First-principles data

With HSE06, we obtain for ZnCdGe2AsP3 in P1 a calculated least direct gap of 1.60 eV.

Calculations on radium manganese sulfide (RaMnS2) in Cmcm with r2SCAN+rVV10 yield a volume of 26 Å³ per atom.

With r²SCAN, we obtain for sodium calcium uranium sulfide (Na3Ca2US6) in C2/m an electron density of states mass of 16 m_e, an effective density of conduction states at 300 K of 1.6e+21 per cm³, a distance to the next conduction band of its spin of 0.01 eV, a hole density of states mass of 25 m_e, an effective density of valence states at 300 K of 3.2e+21 per cm³ and a distance to the next valence band of its spin of 0.63 eV.

Calculations on a (11-20) slab of Ti-Ru-Ga compound TiRu4Ga5 in P-3m1 with r²SCAN yield a work function of 4.4 eV.

Calculations on Na3ScMo2O6 in C2/m with r2SCAN+U yield an electron density of states mass of 12 m_e, an effective density of conduction states at 300 K of 1e+21 per cm³, a distance to the next conduction band of its spin of 0.01 eV, a hole mass of 3.5 m_e, a hole density of states mass of 4.7 m_e and an effective density of valence states at 300 K of 2.5e+20 per cm³.

With LDA, we obtain for lithium barium zirconium sulfide (Li2Ba2ZrS5) in C2/m a hole mass (harmonic mean over directions) of 0.640 m_e.

With HISS, we obtain for a (001) slab of Zr-Au-Ga compound ZrAuGa in Pnma (11.8 Å slab) a work function of 4.1 eV.

With r²SCAN, we obtain for the Y-Mg-Rh-Cu compound Y3Mg3RhCu2 in P-62m a field gradient Vzz (Rh) of 1.99 ×10²¹ V/m², a field gradient's asymmetry (Rh) of 0.00, a field gradient Vzz (Cu) of 1.07 ×10²¹ V/m², a field gradient's asymmetry (Cu) of 0.00, a quadrupole coupling size (Cu) of 5.70 MHz and a highest NQR line (Cu) of 2.85 MHz.

With G₀W₀@r2SCAN, we obtain for ZrGeO4 in I41/a a complexity factor of the holes by G0W0 of 3.3, a hole mass by G0W0, in the lightest direction of 2.40 mₑ, a hole mass by G0W0, in the heaviest direction of 21.33 mₑ, an assured complexity factor of the holes by G0W0 of 2.9 and an assured density-of-states mass of the holes by G0W0 of 5.06 mₑ.

Calculations on non-crystalline Cu-Zr-Si (32 at.% Zr and 18 at.% Si, balance Cu) with r²SCAN (remark: a learned potential made the glass) yield a density of 7.052 g/cm³ and a formation energy of -0.288 eV/atom.

With r2SCAN with HSE06 band edges, we obtain for sulfur at the selenium position in sodium triselenide in Pnma (4c site (0.25, 0.25, 0.84), most favorable growth conditions for this defect) (remark: further charges may be stable) a formation energy with Fermi level in mid gap of 0.07 eV.

Calculations on Fm-3m Ag(111) on a R3c BiAlO3(11-20) substrate with r2SCAN+rVV10 with HSE06 band edges (remark: this method failed a lab check: a barrier's change between two metals on one substrate) yield a hole barrier of 2.79 eV.

Calculations on palladium copper germanide (Pd12Cu6Ge) in R-3 with r²SCAN yield a volume of 14 Å³ per atom.

Calculations on the (011) surface of CaPd3P in Aea2 (ending in Pd over 2 Pd, Pd and PdP and, on the other side, ending in P over CaPd) with r²SCAN yield a mean surface energy of 1.30 J/m² and a mean tensile surface stress averaged over directions of 0.9 N/m.

Calculations on antifluorite sodium oxide (for T = 300 K) with r²SCAN yield a cubic forces at classical thermal displacements percent of harmonic of 23, a four phonon percent of heat carrying phonons scattering of 12 and a tunnelling percent of conductivity of 3.

Calculations on C8H24F6N2Tc in R-3 with r2SCAN+rVV10 yield a bulk modulus of 18 GPa.

With r²SCAN, we obtain for Ca3In2P4 in Pnnm (remark: without LO-TO splitting) a top optical phonon of 336 cm⁻¹.

With r2SCAN+U, we obtain for MnLi2OF3 in P4_1 an energy above hull of 49 meV/atom and a density of 3.28 g/cm³.

With r2SCAN+rVV10, we obtain for Sc5Te4 in I4/m a plasma frequency of 1.78 eV, a rms Fermi velocity of 2.22 ×10⁵ m/s, a resistivity times mean free path of 36.9 ×10⁻¹⁶ Ω m², a lowest plasma frequency of 1.74 eV, a highest plasma frequency of 1.86 eV and a resistivity times mean free path along best axis of 31.6 ×10⁻¹⁶ Ω m².

Calculations on monoclinic nickel diphosphide with r²SCAN yield a calculated least direct gap of 0.54 eV. Measurements on NiP2 (C2/c) find an optical gap of 0.73 eV (298 K).

Calculations on Ti5In in Cmmm with r²SCAN yield a states at the Fermi level per eV per atom of its element (Ti 3d) of 0.82, a states at the Fermi level per eV per atom of its element (In 5s) of 0.009 and a states at the Fermi level per eV per atom of its element (In 5p) of 0.27.

With r²SCAN, we obtain for Sr2PdCu3Ga4 in P-4m2 a quadrupole coupling size (Pd) of 83.6 MHz and a highest NQR line (Pd) of 25.1 MHz.

Calculations on calcium silver arsenide (CaAgAs) in P-62m with HSE06+SOC yield a undoped Seebeck coefficient (a, 300 K) of 25 μV/K, a undoped Seebeck coefficient (a, 600 K) of -12 μV/K, a undoped Seebeck coefficient (a, 900 K) of -30 μV/K, a undoped Seebeck coefficient (c, 300 K) of 18 μV/K, a undoped Seebeck coefficient (c, 600 K) of 36 μV/K and a undoped Seebeck coefficient (c, 900 K) of 49 μV/K.

With r²SCAN, we obtain for LaYNiPt in Amm2 an energy of formation of -0.8 eV per atom.